Computed values

## AgHg2GaTe4 (No. 121)
BEEF-vdW results
cell volume (16 atoms): 565.9 Å³

## MAX-phase niobium gallium carbide
GGA-PBE results
volume of the conventional unit cell: 116.3 Å³
number of atoms in the cell: 8
volume per atom: 14.54 Å³

## zinc-blende indium mononitride
r²SCAN results
conventional cell volume: 125.3 Å³
number of formula units Z: 4

## V3Pt5 (P4/mmm)
r²SCAN results
cell volume V (8 atoms): 115.1 Å³
volume per atom: 14.39 Å³

## ordered Sc0.5Ga0.5N (No. 65)
DFT-LDA results
cell volume V: 243.7 Å³
number of atoms in the cell: 24

## TiO2(B) (C2/m)
GFN1-xTB (tight binding) results
unit cell volume: 253.7 Å³
number of atoms in the cell: 24

## cubic tantalum(IV) carbide
AM05 results
unit cell volume (Z = 4): 87.36 Å³

## Zn5AuCu2 (No. 139)
r2SCAN+SOC results
cell volume V (Z = 2): 218.3 Å³

## NbW3Se6Te2 (No. 187)
r2SCAN+D3(BJ) results
volume of the unit cell: 263.1 Å³
number of atoms in the cell: 12

## Sc2SbP (P4/mmm)
GGA-PBE results
volume of the conventional unit cell: 88.96 Å³
number of atoms in the cell: 4

## Pb2TiNbO6 (No. 123)
SevenNet-l3i5 (machine-learned potential) results
cell volume V: 132.4 Å³
number of atoms in the cell: 10

## ZnCrF4 (No. 65)
r2SCAN+U results
volume of the conventional unit cell (Z = 2): 144.7 Å³

## NiCuSb2 (P-3m1)
r²SCAN results
unit cell volume (Z = 1): 73.08 Å³
volume per atom: 18.27 Å³

## Cu3SbTeS3 (Cm)
GGA-PBEsol results
unit cell volume (Z = 2): 333.8 Å³

## AgMn2InTe4 (No. 121)
HSE results
unit cell volume: 532.2 Å³
number of formula units Z: 2

## Nd2NI3 (No. 2)
vdW-DF-cx results
unit cell volume: 781.9 Å³
number of atoms in the cell: 24

## SbBr2F (No. 40)
r2SCAN+D4 results
volume of the conventional unit cell (Z = 4): 462.7 Å³

## In5P4As (No. 160)
PET-MAD-S 1.6 (machine-learned potential) results
conventional cell volume (hexagonal axes): 787.1 Å³
number of formula units Z: 3

## TmIr3Ge7 (R-3c)
r²SCAN results
volume of the conventional unit cell (hexagonal axes): 1102 Å³
number of atoms in the cell: 66

## Rb2Cu2HfS4 (No. 21)
r2SCAN+SOC results
unit cell volume: 436.1 Å³
number of atoms in the cell: 18
volume per atom: 24.23 Å³

## SnSi2O6 (No. 21)
GGA-PBE results
cell volume V: 296.6 Å³
number of atoms in the cell: 18

## SnIrTe (No. 14)
r2SCAN+rVV10 results
unit cell volume (Z = 4): 270.0 Å³

## NbMoS4 (No. 187)
optB86b-vdW results
cell volume: 109.9 Å³
number of formula units Z: 1
volume per atom: 18.32 Å³

## MgSn2GeO4 (No. 6)
DFT-LDA results
unit cell volume: 125.7 Å³
number of atoms in the cell: 8

## Ti3NbRu2 (No. 123)
PET-OMat-S (machine-learned potential) results
conventional cell volume (Z = 1): 93.75 Å³

## face-centered cubic platinum
PBE0 results
unit cell volume (4 atoms): 60.96 Å³

## Ba4LaO5 (I4)
r2SCAN+rVV10 results
conventional cell volume: 399.4 Å³
number of formula units Z: 2
volume per atom: 19.97 Å³

## SrZrN2 (No. 122)
r²SCAN results
unit-cell volume (16 atoms): 285.1 Å³

## CoNiAgCu (No. 25)
r²SCAN results
unit cell volume: 50.72 Å³
number of atoms in the cell: 4
volume per atom: 12.68 Å³

## Th2Tl2Au2Se5S (Amm2)
GGA-PBEsol results
unit cell volume: 630.0 Å³
number of atoms in the cell: 24
volume per atom: 26.25 Å³

## Ca2Ni4ZnSb3 (No. 115)
r²SCAN results
volume of the conventional unit cell (Z = 1): 186.1 Å³

## BeV2N4 (No. 122)
r²SCAN results
volume of the conventional unit cell (Z = 4): 290.1 Å³